Simulation summary

According to r2SCAN, Fe_Co in CoAuSn6 in R-3 (sublattice concentration 1/4) has a spin polarisation near the Fermi level of -9.43 %, a net spin moment of the cell of 2.605 μB and a largest spin moment on one atom of 2.682 μB.
According to LDA, HfTiBr6 in P-31m (remark: doubtful: the k-mesh, or the interpolation on it, may be too coarse) has a spin polarisation near the Fermi level of 50.61 % and a largest spin moment on one atom of 0.528 μB.